We ran DFT (r2SCAN) on tetragonal TmPt<sub>4</sub>Al (space group I4/mmm) (remark: 4f moments left out) and found that its net magnetic moment is 0.00 μB/formula unit.

When monoclinic CoZn<sub>2</sub>Sb<sub>2</sub>O<sub>8</sub> (space group C2/c) is calculated with DFT (r2SCAN) (remark: another spin order may be lower), the net magnetic moment is 3.03 μB/formula unit.

When Zn3InAlO6 (space group R3m) is calculated with DFT (r2SCAN), the net magnetic moment is 0.00 μB/formula unit.

We ran DFT (r2SCAN) on Cs2TlCuTiTe4 (space group P212121) and found that its net magnetic moment is 0.00 μB/formula unit.

We ran HSE06+D3(BJ) on trigonal SnVS<sub>3</sub>Se (space group P3m1) (remark: another spin order may be lower) and found that its net magnetic moment is 1.18 μB/formula unit.

When rhombohedral FePt (space group R-3m) is calculated with DFT (r2SCAN), the net magnetic moment is 3.4 μB/formula unit.

When Y5Ge3 (space group P63/mcm) is calculated with DFT (r2SCAN), the net magnetic moment is 0.00 μB/formula unit.

When LiFeScSe3 (space group P6322) is calculated with r²SCAN+rVV10, the net magnetic moment is 0.00 μB/formula unit.

We ran DFT (r2SCAN) on Pa2H2Te3 (space group Immm) and found that its net magnetic moment is 2.00 μB/formula unit.

We ran hybrid DFT (HSE06) on cubic CoPtPdCu (space group F-43m) (remark: another spin order may be lower) and found that its net magnetic moment is 2.58 μB/formula unit.

When SrCrSnAs2 (space group I4mm) is calculated with DFT (r2SCAN), the net magnetic moment is 0.00 μB/formula unit.

When hexagonal Ti<sub>5</sub>CuSn<sub>3</sub> (space group P6<sub>3</sub>/mcm) is calculated with DFT (r2SCAN), the net magnetic moment is 2.38 μB/formula unit.

We ran r²SCAN+U on Cu5Al3F24 (space group C2/m) (remark: the magnetic order is undecided) and found that its net magnetic moment is 2.00 μB/formula unit.

We ran r²SCAN+rVV10 on SnP2Se3S3 (space group R3) and found that its net magnetic moment is 0.00 μB/formula unit.

When rhombohedral Fe<sub>4</sub>AlGe<sub>3</sub> (space group R3) is calculated with DFT (r2SCAN), the net magnetic moment is 7.45 μB/formula unit.

We ran r²SCAN+rVV10 on KPrSnTe3 (space group P3m1) (remark: 4f moments left out) and found that its net magnetic moment is 0.00 μB/formula unit.